Calculated properties

[r²SCAN] MnAlCr4S8 (space group F-43m), T/K = 600: cubic forces at classical thermal displacements percent of harmonic = 26, four phonon percent of heat carrying phonons scattering = 7, tunnelling percent of conductivity = 6
[r2SCAN+rVV10] Pm-3m NiAl(110) on Pca21 ZrO2(110) (remark: this method failed a lab check: work of separation): work of separation = 1.88 J/m²
[r²SCAN] KLiIn2O4 (space group Cmcm): electron density of states mass = 0.26 m_e, effective density of conduction states at 300 K = 3.2e+18 per cm³, distance to the next conduction band = 1.63 eV, hole mass = 6.2 m_e, hole density of states mass = 15 m_e, effective density of valence states at 300 K = 1.4e+21 per cm³
[HSEsol] ordered LaP0.5As0.5 (space group R-3m), (11-20) surface plane, 8.5 Å thin film: theoretical smallest direct gap = 0.796 eV
[r²SCAN] CoNi4Pd3 (space group I4/mmm): states at the Fermi level = 1.01 per eV per atom
[r²SCAN] CsLiLa2O4 (space group Cmcm): elastic constant (C11) = 158 GPa, elastic constant (C12) = 44.6 GPa, elastic constant (C13) = 45.9 GPa, elastic constant (C22) = 122 GPa, elastic constant (C23) = 59.4 GPa, elastic constant (C33) = 130 GPa
[r2SCAN+rVV10] BaBi4O6Cl2 (space group I4/mmm): interband onset = 0.96 eV, sunlight absorbed by an opaque piece = 81 %, daylight through a 10 nm film = 81 %, width of hyperbolic range = 0.00 eV, mean interband ε2 from 800 to 2500 nm = 0.81
[r²SCAN] La3Au2In4 (space group C2/m): interband ε2 (3 eV) = 12, interband ε2 (5 eV) = 7.8
[r2SCAN+rVV10] Na2TaNbTe4 (space group P-6m2): electron mass (in the ab plane) = 0.69 m_e, electron mass (along c) = 0.38 m_e
[r²SCAN] La2NiAg (space group P2_1/m): colour CIELAB (L*) = 80, colour CIELAB (a*) = 0.00, colour CIELAB (b*) = 4, colour CIELAB (C*) = 4
[r2SCAN+rVV10] Ba2SrCaSb2O (space group Immm), T/K = 300: cubic forces at classical thermal displacements percent of harmonic = 16, four phonon percent of heat carrying phonons scattering = 16, tunnelling percent of conductivity = 5
[r2SCAN + spin-orbit coupling] CuCoZrS4 (space group Imma): valence spin splitting = 0.00 meV, valence spin splitting coefficient α = 0.00 eV Å, conduction spin splitting = 0.00 meV, conduction spin splitting coefficient α = 0.00 eV Å
[r²SCAN] PdCu4Ag (space group F-43m): states at the Fermi level = 0.42 per eV per atom
[HSE] Y2CoZn (space group P4/mmm), (110) surface, 7.2 Å film: net moment = 0.21 μB per atom
[r²SCAN] TiPtCoAl (space group F-43m) (remark: not the ground state): density = 9.783 g/cm³, mean distance to the nearest neighbour = 2.627 Å, lattice constant a = 6.067 Å, mean distance from the Pt site to its 8 nearest neighbours = 2.627 Å
[r2SCAN + spin-orbit coupling] Tl3Y2ScS6 (space group C2/m): valence spin splitting = 0.00 meV, valence spin splitting coefficient α = 0.00 eV Å, conduction spin splitting = 0.00 meV, conduction spin splitting coefficient α = 0.00 eV Å
[LDA (VWN)] NbSnAs (space group P4/nmm): density of states within about 0.2 eV of the Fermi level = 0.388 states/eV per atom
[r2SCAN+rVV10] ordered LaSb0.75As0.25 (space group Pm-3m): volume = 33.5 Å³ per atom
[r²SCAN] Sc5Re8Si12 (space group Amm2): energy of formation = -0.64 eV per atom
[r²SCAN] AuGe (space group Fddd): colour CIELAB (L*) = 91, colour CIELAB (a*) = 0.00, colour CIELAB (b*) = 1, colour CIELAB (C*) = 1
[GGA-PBEsol] Ni3RhGa4 (space group R3): energy of formation = -0.48 eV per atom
[r2SCAN with HSE06 band edges] NiZn on GaAs(001) (remark: this method failed its lab check): electron barrier = 0.65 eV, hole barrier = 0.57 eV
[r2SCAN with HSE06 band edges] MgGa4O7 (space group C2/c), Si on Ga's site, site 8f at 0.15 0.08 0.83, in the growth that favours it most: formation energy with Fermi level in mid gap = -1.23 eV
[r²SCAN] Ag6AuZn5 (space group Immm): reflectance (450 nm) = 67 %, reflectance (550 nm) = 70 %, reflectance (633 nm) = 82 %, reflectance (650 nm) = 85 %